DFT results

Crystal, Symmetry, Method, Result
stannite ZnCu2GeTe4, -, vdW-DF2, cell volume V 498.4 Å³; number of formula units Z 2
W6MgO12, "R-3, No. 148", DFT (r2SCAN), cell volume V (hexagonal axes) 681.1 Å³; number of atoms in the cell 57
CdCu2GeS2Te2, "Fmm2, No. 42", hybrid DFT (HSE06), cell volume V (32 atoms) 776.4 Å³
ordered Mg0.5Zn0.5TiO3, "C2/c, No. 15", DFT (r2SCAN), cell volume V 461.2 Å³; number of atoms in the cell 40; volume per atom 11.53 Å³
Sn3Ni2, "P-3m1, No. 164", DFT (r2SCAN), cell volume V 94.80 Å³; number of atoms in the cell 5
TiCo, "P-3m1, No. 164", MACE-MPA-0 (machine-learned potential), cell volume V 82.17 Å³; number of atoms in the cell 6
ZrTlCsBr6, "R3, No. 146", rVV10, cell volume V (hexagonal axes) 907.7 Å³; number of atoms in the cell 27
NiGd6Te2, "P-62m, No. 189", r2SCAN+rVV10, cell volume V (Z = 1) 242.6 Å³